Simulation summary

According to r2SCAN + spin-orbit coupling, Au3P11 (Cm) (remark: The undoped crystal's own electrons and holes change the coefficient by 10 μV/K or more up to 10¹⁸ per cm³ at 900 K, and the second set's often at heavier doping and lower temperature too. Those values hang on the gap, and on giving electrons and holes the same relaxation time. r2SCAN usually makes a gap too narrow. HSE06 gives these bands a gap of 1.06 eV) has an undoped electrical conductivity over relaxation time along the best-conducting direction at 600 K of 0.016 ×10¹⁸ per Ω m s, an undoped electrical conductivity over relaxation time along the best-conducting direction at 900 K of 0.23 ×10¹⁸ per Ω m s, an intrinsic conductivity per relaxation time σ/τ at 600 K along the second most conductive axis of 0.0071 ×10¹⁸ per Ω m s, an intrinsic conductivity per relaxation time σ/τ at 900 K along the second most conductive axis of 0.11 ×10¹⁸ per Ω m s, a lowest principal conductivity over scattering time at 600 K without doping of 0.0056 ×10¹⁸ per Ω m s and a lowest principal conductivity over scattering time at 900 K without doping of 0.089 ×10¹⁸ per Ω m s.
According to r²SCAN, Mg4In7Bi (C2/m) has an In 5s contribution to N(EF) in states per eV per In atom of 0.11, an In 5p contribution to N(EF) in states per eV per In atom of 0.35, a Bi 6s contribution to N(EF) in states per eV per Bi atom of 0.035 and a Bi 6p contribution to N(EF) in states per eV per Bi atom of 0.42.
According to r2SCAN+rVV10, NH4ZnF3 (P-4m2) has a net magnetic moment μ of 0.00 μB per atom.
According to r2SCAN + spin-orbit coupling, Ba3Si4 (P4_2/mnm) (remark: The undoped crystal's own electrons and holes change the coefficient by 10 μV/K or more up to 10¹⁹ per cm³ at 300 K, up to 10²⁰ at 600 K and up to 10²¹ at 900 K, and the second set's often at heavier doping and lower temperature too. Those values, of which some even have their sign reversed, hang on the gap, and on giving electrons and holes the same relaxation time. r2SCAN usually makes a gap too narrow. HSE06 gives these bands a gap of 0.33 eV) has a σaa/τ at zero doping and T = 300 K of 0.46 ×10¹⁸ per Ω m s, a σaa/τ at zero doping and T = 600 K of 2.8 ×10¹⁸ per Ω m s, a σaa/τ at zero doping and T = 900 K of 6.7 ×10¹⁸ per Ω m s, an undoped electrical conductivity over relaxation time along the c axis at 300 K of 0.17 ×10¹⁸ per Ω m s, an undoped electrical conductivity over relaxation time along the c axis at 600 K of 1.5 ×10¹⁸ per Ω m s and an undoped electrical conductivity over relaxation time along the c axis at 900 K of 3.8 ×10¹⁸ per Ω m s.
At the r²SCAN level, ScAl2N3 (Cmc2_1) shows a ρ_calc of 3.39 g cm⁻³, a formation energy with respect to competing phases of 119 meV atom⁻¹ and an atomisation energy per atom of 5.96 eV/atom.
According to r²SCAN, YbCdP2O7 (P-1) has a calculated energy gap of 0.00 eV.
At the r²SCAN level, YPtCuGe2 (I-4m2) shows an Y 4d orbital occupancy per atom of 2.1, a band center ε_4d − EF of occupied Y states of -2.67 eV, a Pt 5d orbital occupancy per atom of 9.0, a band center ε_5d − EF of occupied Pt states of -3.91 eV, a Cu 3d orbital occupancy per atom of 9.7 and a band center ε_3d − EF of occupied Cu states of -3.32 eV.
According to r2SCAN+rVV10, P4/mmm TiAlN2(001) [rock salt (100)] on P-1 HfZrO4(110) [baddeleyite (110)] has a d_min (film–substrate) of 1.81 Å and an interfacial dipole shift of 0.21 eV.
According to r²SCAN, K2PaIr3O12 (C2) has a ⟨V_Bader⟩(K) of 23.7 Å^3, a ⟨V_Bader⟩(Pa) of 15.8 Å^3, a ⟨V_Bader⟩(Ir) of 10.7 Å^3 and a ⟨V_Bader⟩(O) of 15.0 Å^3.
According to LDA, a sheet of Mg3H4Si2O9 (P31m) (2 layers) (remark: doubtful) has a surface IP of 1.33 eV.
At the r²SCAN level, a (310)-oriented Hf3O surface (Cmmm) shows a γ_surf of 2.01 J/m².
At the r2SCAN+U level, calcium ferrite (Cmcm) shows a hull distance of 21 meV atom⁻¹ and a ρ_calc of 4.78 g cm⁻³. When CaFe2O4 (Pnma) is measured, the density is 4.68 g/cm³.
According to GGA-PBEsol, HfRhCuZn (I-4m2) has a mean ρ0 × λ over crystal directions of 34.90 10⁻¹⁶ Ω m², a ρ0λ within the basal plane of 27.36 10⁻¹⁶ Ω m², a c-axis resistivity–mean free path product of 77.71 10⁻¹⁶ Ω m² and a Poisson's ratio from the Hill-averaged bulk and shear moduli of 0.391.
At the r2SCAN+rVV10 level, ZnIn2Se2S2 (C2) shows an occupied Se 4p band centre relative to the VBM of -2.16 eV, a S 3p orbital occupancy per atom of 4.8 and an occupied S 3p band centre relative to the VBM of -2.45 eV.
According to HSE, BaRuAs (P4/nmm) has a calculated energy gap of 0.00 eV.
According to HSE06+D3, AgNO3 (P212121) has a net magnetic moment μ of 0.00 μB per atom.